{"compound": "rhombohedral Ag3LaS3", "space_group": "R-3", "method": "r2SCAN + SOC", "undoped conductivity over relaxation time (a, 900 K) [×10¹⁸ per Ω m s]": 0.00032, "undoped conductivity over relaxation time (c, 900 K) [×10¹⁸ per Ω m s]": 0.00042}
{"compound": "La2BiN", "space_group": "P4/nmm", "method": "r2SCAN + SOC", "remark": "The undoped crystal's own electrons and holes change the coefficient by 10 μV/K or more up to 10²⁰ per cm³ at 300 K, up to 10²⁰ at 600 K and up to 10²¹ at 900 K, and the second set's often at heavier doping and lower temperature too. Those values, of which some even have their sign reversed, hang on the overlap, and on giving electrons and holes the same relaxation time. r2SCAN can close a real gap", "undoped conductivity over relaxation time (a, 300 K) [×10¹⁸ per Ω m s]": 16, "undoped conductivity over relaxation time (a, 600 K) [×10¹⁸ per Ω m s]": 19, "undoped conductivity over relaxation time (a, 900 K) [×10¹⁸ per Ω m s]": 24, "undoped conductivity over relaxation time (c, 300 K) [×10¹⁸ per Ω m s]": 9.6, "undoped conductivity over relaxation time (c, 600 K) [×10¹⁸ per Ω m s]": 12, "undoped conductivity over relaxation time (c, 900 K) [×10¹⁸ per Ω m s]": 15}
{"compound": "monoclinic GaBa2SbO", "space_group": "P2_1/m", "method": "r2SCAN + SOC", "remark": "The undoped crystal's own electrons and holes change the coefficient by 10 μV/K or more up to 10¹⁹ per cm³ at 600 K and up to 10²⁰ at 900 K, and the second set's often at heavier doping and lower temperature too. Those values, of which some even have their sign reversed, hang on the gap, and on giving electrons and holes the same relaxation time. r2SCAN usually makes a gap too narrow. HSE06 gives these bands a gap of 0.51 eV", "undoped conductivity over relaxation time (third, 300 K) [×10¹⁸ per Ω m s]": 0.00098, "undoped conductivity over relaxation time (third, 600 K) [×10¹⁸ per Ω m s]": 0.071, "undoped conductivity over relaxation time (third, 900 K) [×10¹⁸ per Ω m s]": 0.35}
{"compound": "rhombohedral InYSe2", "space_group": "R-3m", "method": "r2SCAN + SOC", "remark": "The undoped crystal's own electrons and holes change the coefficient by 10 μV/K or more up to 10¹⁸ per cm³ at 900 K, and the second set's often at heavier doping and lower temperature too. Those values hang on the gap, and on giving electrons and holes the same relaxation time. r2SCAN usually makes a gap too narrow. HSE06 gives these bands a gap of 1.15 eV", "undoped conductivity over relaxation time (a, 600 K) [×10¹⁸ per Ω m s]": 0.0015, "undoped conductivity over relaxation time (a, 900 K) [×10¹⁸ per Ω m s]": 0.046, "undoped conductivity over relaxation time (c, 600 K) [×10¹⁸ per Ω m s]": 0.0025, "undoped conductivity over relaxation time (c, 900 K) [×10¹⁸ per Ω m s]": 0.075}
{"compound": "Tb2O2Te", "space_group": "I4/mmm", "method": "HSE", "undoped conductivity over relaxation time (a, 900 K) [×10¹⁸ per Ω m s]": 0.00063, "undoped conductivity over relaxation time (c, 900 K) [×10¹⁸ per Ω m s]": 2.1e-05}
{"compound": "ZnIn2Te4", "space_group": "P-42m", "method": "r2SCAN + SOC", "remark": "The undoped crystal's own electrons and holes change the coefficient by 10 μV/K or more up to 10¹⁸ per cm³ at 900 K, and the second set's often at heavier doping and lower temperature too. Those values hang on the gap, and on giving electrons and holes the same relaxation time. r2SCAN usually makes a gap too narrow. HSE06 gives these bands a gap of 1.23 eV", "undoped conductivity over relaxation time (600 K) [×10¹⁸ per Ω m s]": 0.00045, "undoped conductivity over relaxation time (900 K) [×10¹⁸ per Ω m s]": 0.020}
{"compound": "orthorhombic Rh2CaB2", "space_group": "Fddd", "method": "r2SCAN + SOC", "remark": "The undoped crystal's own electrons and holes change the coefficient by 10 μV/K or more up to 10²¹ per cm³ at 300 K, up to 10²¹ at 600 K and up to 10²¹ at 900 K, and the second set's often at heavier doping and lower temperature too. Those values hang on the overlap, and on giving electrons and holes the same relaxation time. r2SCAN can close a real gap. HSE06 gives these bands no gap", "undoped conductivity over relaxation time (300 K) [×10¹⁸ per Ω m s]": 110, "undoped conductivity over relaxation time (600 K) [×10¹⁸ per Ω m s]": 110, "undoped conductivity over relaxation time (900 K) [×10¹⁸ per Ω m s]": 120}
{"compound": "trigonal SnAs4Te7", "space_group": "P-3m1", "method": "HSE06 + SOC", "undoped conductivity over relaxation time (a, 300 K) [×10¹⁸ per Ω m s]": 0.22, "undoped conductivity over relaxation time (a, 600 K) [×10¹⁸ per Ω m s]": 1.8, "undoped conductivity over relaxation time (a, 900 K) [×10¹⁸ per Ω m s]": 4.2}
{"compound": "tetragonal RhAsO4", "space_group": "I4_1md", "method": "HSE06 + SOC", "undoped conductivity over relaxation time (a, 900 K) [×10¹⁸ per Ω m s]": 0.0015, "undoped conductivity over relaxation time (c, 900 K) [×10¹⁸ per Ω m s]": 0.00072}
{"compound": "orthorhombic HfZnSr2S5", "space_group": "Cmc2_1", "method": "HSE06 + SOC", "undoped conductivity over relaxation time (900 K) [×10¹⁸ per Ω m s]": 4.5e-05}
{"compound": "tetragonal AlAgGeSe4", "space_group": "I-4", "method": "r2SCAN + SOC", "undoped conductivity over relaxation time (900 K) [×10¹⁸ per Ω m s]": 0.00016}
{"compound": "Sr5Ge3", "space_group": "I4/mcm", "method": "r2SCAN + SOC", "remark": "The undoped crystal's own electrons and holes change the coefficient by 10 μV/K or more up to 10²¹ per cm³ at 300 K, up to 10²¹ at 600 K and up to 10²¹ at 900 K, and the second set's often at heavier doping and lower temperature too. Those values, of which some even have their sign reversed, hang on the overlap, and on giving electrons and holes the same relaxation time. r2SCAN can close a real gap. HSE06 gives these bands no gap", "undoped conductivity over relaxation time (a, 300 K) [×10¹⁸ per Ω m s]": 36, "undoped conductivity over relaxation time (a, 600 K) [×10¹⁸ per Ω m s]": 39, "undoped conductivity over relaxation time (a, 900 K) [×10¹⁸ per Ω m s]": 43, "undoped conductivity over relaxation time (c, 300 K) [×10¹⁸ per Ω m s]": 7.5, "undoped conductivity over relaxation time (c, 600 K) [×10¹⁸ per Ω m s]": 9.0, "undoped conductivity over relaxation time (c, 900 K) [×10¹⁸ per Ω m s]": 11}
{"compound": "hexagonal AuLaSb", "space_group": "P6_3/mmc", "method": "r2SCAN + SOC", "remark": "The undoped crystal's own electrons and holes change the coefficient by 10 μV/K or more up to 10²⁰ per cm³ at 300 K, up to 10²⁰ at 600 K and up to 10²⁰ at 900 K, and the second set's often at heavier doping and lower temperature too. Those values, of which some even have their sign reversed, hang on the overlap, and on giving electrons and holes the same relaxation time. r2SCAN can close a real gap", "undoped conductivity over relaxation time (300 K) [×10¹⁸ per Ω m s]": 9.6, "undoped conductivity over relaxation time (600 K) [×10¹⁸ per Ω m s]": 12, "undoped conductivity over relaxation time (900 K) [×10¹⁸ per Ω m s]": 15}
{"compound": "tetragonal ZnCdGe2As4", "space_group": "I-4", "method": "r2SCAN + SOC", "remark": "The undoped crystal's own electrons and holes change the coefficient by 10 μV/K or more up to 10¹⁹ per cm³ at 600 K and up to 10¹⁹ at 900 K, and the second set's often at heavier doping and lower temperature too. Those values, of which some even have their sign reversed, hang on the gap, and on giving electrons and holes the same relaxation time. r2SCAN usually makes a gap too narrow. HSE06 gives these bands a gap of 0.69 eV", "undoped conductivity over relaxation time (a, 300 K) [×10¹⁸ per Ω m s]": 0.0064, "undoped conductivity over relaxation time (a, 600 K) [×10¹⁸ per Ω m s]": 0.19, "undoped conductivity over relaxation time (a, 900 K) [×10¹⁸ per Ω m s]": 0.72, "undoped conductivity over relaxation time (c, 300 K) [×10¹⁸ per Ω m s]": 0.0076, "undoped conductivity over relaxation time (c, 600 K) [×10¹⁸ per Ω m s]": 0.22, "undoped conductivity over relaxation time (c, 900 K) [×10¹⁸ per Ω m s]": 0.80}
{"compound": "orthorhombic InSr3P3", "space_group": "Pnma", "method": "r2SCAN + SOC", "remark": "The undoped crystal's own electrons and holes change the coefficient by 10 μV/K or more up to 10¹⁸ per cm³ at 900 K, and the second set's often at heavier doping and lower temperature too. Those values hang on the gap, and on giving electrons and holes the same relaxation time. r2SCAN usually makes a gap too narrow. HSE06 gives these bands a gap of 1.42 eV", "undoped conductivity over relaxation time (600 K) [×10¹⁸ per Ω m s]": 0.00015, "undoped conductivity over relaxation time (900 K) [×10¹⁸ per Ω m s]": 0.0098}
{"compound": "orthorhombic CaLiSb", "space_group": "Pnma", "method": "r2SCAN + SOC", "remark": "The undoped crystal's own electrons and holes change the coefficient by 10 μV/K or more up to 10¹⁸ per cm³ at 900 K, and the second set's often at heavier doping and lower temperature too. Those values hang on the gap, and on giving electrons and holes the same relaxation time. r2SCAN usually makes a gap too narrow. HSE06 gives these bands a gap of 1.06 eV", "undoped conductivity over relaxation time (600 K) [×10¹⁸ per Ω m s]": 0.0011, "undoped conductivity over relaxation time (900 K) [×10¹⁸ per Ω m s]": 0.036}
{"compound": "monoclinic HgCu2SiTe2Se2", "space_group": "C2", "method": "r2SCAN + SOC", "remark": "The undoped crystal's own electrons and holes change the coefficient by 10 μV/K or more up to 10¹⁹ per cm³ at 600 K and up to 10²⁰ at 900 K, and the second set's often at heavier doping and lower temperature too. Those values, of which some even have their sign reversed, hang on the gap, and on giving electrons and holes the same relaxation time. r2SCAN usually makes a gap too narrow. HSE06 gives these bands a gap of 0.76 eV", "undoped conductivity over relaxation time (300 K) [×10¹⁸ per Ω m s]": 0.019, "undoped conductivity over relaxation time (600 K) [×10¹⁸ per Ω m s]": 0.35, "undoped conductivity over relaxation time (900 K) [×10¹⁸ per Ω m s]": 1.4}
{"compound": "monoclinic TiGeO4", "space_group": "P2_1/c", "method": "r2SCAN + SOC", "undoped conductivity over relaxation time (best conducting, 900 K) [×10¹⁸ per Ω m s]": 4.4e-05, "undoped conductivity over relaxation time (second, 900 K) [×10¹⁸ per Ω m s]": 2.7e-05, "undoped conductivity over relaxation time (third, 900 K) [×10¹⁸ per Ω m s]": 2.7e-05}
{"compound": "monoclinic AlCdAgTe3", "space_group": "Cm", "method": "r2SCAN + SOC", "remark": "The undoped crystal's own electrons and holes change the coefficient by 10 μV/K or more up to 10¹⁸ per cm³ at 900 K, and the second set's often at heavier doping and lower temperature too. Those values hang on the gap, and on giving electrons and holes the same relaxation time. r2SCAN usually makes a gap too narrow. HSE06 gives these bands a gap of 1.22 eV", "undoped conductivity over relaxation time (600 K) [×10¹⁸ per Ω m s]": 0.00074, "undoped conductivity over relaxation time (900 K) [×10¹⁸ per Ω m s]": 0.024}
{"compound": "BaLa2ZnS5", "space_group": "I4/mcm", "method": "r2SCAN + SOC", "undoped conductivity over relaxation time (900 K) [×10¹⁸ per Ω m s]": 5.7e-05}
{"compound": "Sb2SeS2", "space_group": "Pnma", "method": "HSE06 + SOC", "undoped conductivity over relaxation time (600 K) [×10¹⁸ per Ω m s]": 0.0073, "undoped conductivity over relaxation time (900 K) [×10¹⁸ per Ω m s]": 0.16}
{"compound": "monoclinic AuF", "space_group": "P2_1/m", "method": "r2SCAN + SOC", "remark": "The undoped crystal's own electrons and holes change the coefficient by 10 μV/K or more up to 10²⁰ per cm³ at 300 K, up to 10²⁰ at 600 K and up to 10²⁰ at 900 K, and the second set's often at heavier doping and lower temperature too. Those values hang on the overlap, and on giving electrons and holes the same relaxation time. r2SCAN can close a real gap. HSE06 gives these bands a gap of 0.23 eV", "undoped conductivity over relaxation time (best conducting, 300 K) [×10¹⁸ per Ω m s]": 16, "undoped conductivity over relaxation time (best conducting, 600 K) [×10¹⁸ per Ω m s]": 25, "undoped conductivity over relaxation time (best conducting, 900 K) [×10¹⁸ per Ω m s]": 36, "undoped conductivity over relaxation time (second, 300 K) [×10¹⁸ per Ω m s]": 15, "undoped conductivity over relaxation time (second, 600 K) [×10¹⁸ per Ω m s]": 22, "undoped conductivity over relaxation time (second, 900 K) [×10¹⁸ per Ω m s]": 28}
{"compound": "orthorhombic ordered HgTe0.75Se0.25", "space_group": "Pmn2_1", "method": "HSE06 + SOC", "undoped conductivity over relaxation time (a, 300 K) [×10¹⁸ per Ω m s]": 0.56, "undoped conductivity over relaxation time (a, 600 K) [×10¹⁸ per Ω m s]": 1.5, "undoped conductivity over relaxation time (a, 900 K) [×10¹⁸ per Ω m s]": 2.7, "undoped conductivity over relaxation time (b, 300 K) [×10¹⁸ per Ω m s]": 0.50, "undoped conductivity over relaxation time (b, 600 K) [×10¹⁸ per Ω m s]": 1.4, "undoped conductivity over relaxation time (b, 900 K) [×10¹⁸ per Ω m s]": 2.6}
{"compound": "monoclinic ScBiS3", "space_group": "P2_1/m", "method": "HSE06 + SOC", "undoped conductivity over relaxation time (900 K) [×10¹⁸ per Ω m s]": 0.0015}
{"compound": "monoclinic Ca3Ge2P4", "space_group": "P2_1/c", "method": "HSE06 + SOC", "undoped conductivity over relaxation time (best conducting, 900 K) [×10¹⁸ per Ω m s]": 0.0020, "undoped conductivity over relaxation time (second, 900 K) [×10¹⁸ per Ω m s]": 0.0013, "undoped conductivity over relaxation time (third, 900 K) [×10¹⁸ per Ω m s]": 0.0010}
{"compound": "triclinic CsSb2S4", "space_group": "P-1", "method": "r2SCAN + SOC", "undoped conductivity over relaxation time (900 K) [×10¹⁸ per Ω m s]": 0.00093}
{"compound": "rhombohedral TbTlTe2", "space_group": "R-3m", "method": "r2SCAN + SOC", "remark": "The undoped crystal's own electrons and holes change the coefficient by 10 μV/K or more up to 10¹⁸ per cm³ at 900 K, and the second set's often at heavier doping and lower temperature too. Those values hang on the gap, and on giving electrons and holes the same relaxation time. r2SCAN usually makes a gap too narrow. In the DFT code and without spin-orbit coupling, HSE06 gives these bands a gap of 0.94 eV", "undoped conductivity over relaxation time (600 K) [×10¹⁸ per Ω m s]": 0.016, "undoped conductivity over relaxation time (900 K) [×10¹⁸ per Ω m s]": 0.21}
{"compound": "monoclinic IrN2", "space_group": "P2_1/c", "method": "HSE06 + SOC", "undoped conductivity over relaxation time (600 K) [×10¹⁸ per Ω m s]": 0.00033, "undoped conductivity over relaxation time (900 K) [×10¹⁸ per Ω m s]": 0.023}
{"compound": "BaBi4O6Br2", "space_group": "I4/mmm", "method": "r2SCAN + SOC", "remark": "The undoped crystal's own electrons and holes change the coefficient by 10 μV/K or more up to 10²¹ per cm³ at 300 K, up to 10²¹ at 600 K and up to 10²¹ at 900 K, and the second set's often at heavier doping and lower temperature too. Those values, of which some even have their sign reversed, hang on the overlap, and on giving electrons and holes the same relaxation time. r2SCAN can close a real gap", "undoped conductivity over relaxation time (300 K) [×10¹⁸ per Ω m s]": 23, "undoped conductivity over relaxation time (600 K) [×10¹⁸ per Ω m s]": 24, "undoped conductivity over relaxation time (900 K) [×10¹⁸ per Ω m s]": 26}
{"compound": "ZnAlSbTe", "space_group": "R3m", "method": "HSE06 + SOC", "undoped conductivity over relaxation time (900 K) [×10¹⁸ per Ω m s]": 6.8e-05}
{"compound": "monoclinic SnHgAg2Te2S2", "space_group": "C2", "method": "HSE06 + SOC", "undoped conductivity over relaxation time (third, 300 K) [×10¹⁸ per Ω m s]": 8.7e-06, "undoped conductivity over relaxation time (third, 600 K) [×10¹⁸ per Ω m s]": 0.0085, "undoped conductivity over relaxation time (third, 900 K) [×10¹⁸ per Ω m s]": 0.12}
{"compound": "monoclinic ordered Sb2Se1.5S1.5", "space_group": "P2_1/m", "method": "HSE06 + SOC", "undoped conductivity over relaxation time (best conducting, 900 K) [×10¹⁸ per Ω m s]": 0.0027, "undoped conductivity over relaxation time (second, 900 K) [×10¹⁸ per Ω m s]": 0.00064, "undoped conductivity over relaxation time (third, 900 K) [×10¹⁸ per Ω m s]": 0.00026}